Computed values

[DFT-r2SCAN] Ni3CuO [Pm-3m, #221]: unit cell volume (5 atoms) = 52.38 Å³, volume per atom = 10.47 Å³
[DFT-r2SCAN] SrYAgSn [F-43m]: unit cell volume = 445.8 Å³, number of atoms in the cell = 16
[DFT-r2SCAN] TbNi2Si2 [I4/mmm]: unit cell volume (Z = 2) = 148.3 Å³
[DFT-r2SCAN] PbCl2 [Fm-3m, #225]: unit cell volume (12 atoms) = 343.2 Å³
[PET-MAD-S 1.6 (machine-learned potential)] PdAuCuSn [P-1, #2]: unit cell volume = 65.43 Å³, number of atoms in the cell = 4
[r²SCAN+rVV10] AgSnSb2Te5 [P3m1]: unit cell volume = 269.0 Å³, number of formula units Z = 1
[DFT-r2SCAN] Ge3Si3C2 [Pm, #6]: unit cell volume = 129.7 Å³, number of formula units Z = 1, volume per atom = 16.22 Å³
[DFT-PBEsol] GaBAs2 [R3m]: unit cell volume (hexagonal axes) = 220.6 Å³, number of atoms in the cell = 12
[EAM (force field)] CoAl [P2_13, #198]: unit cell volume (8 atoms) = 111.7 Å³, volume per atom = 13.96 Å³
[DFT-r2SCAN] ZrRu3C [Pm-3m, #221]: unit cell volume (5 atoms) = 67.55 Å³
[DFT-r2SCAN] LiSi2N3 [Cmc21]: unit cell volume (Z = 4) = 232.6 Å³, volume per atom = 9.690 Å³
[DFT-r2SCAN] TaHgCu [P4/nmm, #129]: unit cell volume = 103.9 Å³, number of formula units Z = 2
[PET-OMat-S (machine-learned potential)] In2AlAs3 [Pm, #6]: unit cell volume (12 atoms) = 329.0 Å³
[optPBE-vdW] Mg2ZrSO3 [Cm, #8]: unit cell volume (Z = 2) = 213.4 Å³
[DFT-PBE] MgZnO2 [P-4m2]: unit cell volume = 48.99 Å³, number of atoms in the cell = 4
[SevenNet-0 (machine-learned potential)] Mg2SSe [R-3m]: unit cell volume (hexagonal axes) = 232.9 Å³, number of formula units Z = 3
[CHGNet 0.3.0 (machine-learned potential)] LuNi2B2C [I4/mmm, #139]: unit cell volume (Z = 2) = 125.3 Å³
[DFT-PBEsol] scheelite-type SmVO4: unit cell volume (Z = 4) = 292.6 Å³
[r²SCAN+rVV10] Bi4As2S3 [P-3m1]: unit cell volume (Z = 1) = 243.8 Å³, volume per atom = 27.09 Å³
[DFT-r2SCAN] SrMg2PtGe [I4mm]: unit cell volume = 224.7 Å³, number of formula units Z = 2
[DFT-PBEsol] Al4GaPAs4 [R3m, #160]: unit cell volume (hexagonal axes, 30 atoms) = 669.1 Å³
[PET-OMat-S+D3(BJ) (machine-learned potential)] La2H2ClI3 [P3m1, #156]: unit cell volume (8 atoms) = 217.3 Å³
[r²SCAN+rVV10] Tl2PdBr3F [Amm2, #38]: unit cell volume (Z = 2) = 393.4 Å³, volume per atom = 28.10 Å³
[DFT-PBEsol] TiSiO4 [Cc]: unit cell volume = 494.5 Å³, number of formula units Z = 4
[DFT-r2SCAN] BaFeO3 [Pm-3m, #221]: unit cell volume = 61.13 Å³, number of formula units Z = 1
[DFT-r2SCAN] KTbS2 [R-3m, #166]: unit cell volume (hexagonal axes, Z = 3) = 312.8 Å³, volume per atom = 26.07 Å³
[PET-OMat-S (machine-learned potential)] Al4Te3S3 [Cm, #8]: unit cell volume = 573.7 Å³, number of formula units Z = 2
[DFT-r2SCAN] Ti6SiSb [Pm-3, #200]: unit cell volume = 135.0 Å³, number of formula units Z = 1
[PET-OMat-S (machine-learned potential)] Ta [Fm-3m]: unit cell volume (4 atoms) = 75.61 Å³, volume per atom = 18.90 Å³
[DFT-HSE06] La2Pd2GeAs [P-6m2, #187]: unit cell volume (6 atoms) = 136.4 Å³
[PBE+U] Na2MnOF4 [Cmc21]: unit cell volume = 455.4 Å³, number of formula units Z = 4
[r²SCAN+U] Cs3NiO3 [P-1]: unit cell volume = 339.5 Å³, number of formula units Z = 2, volume per atom = 24.25 Å³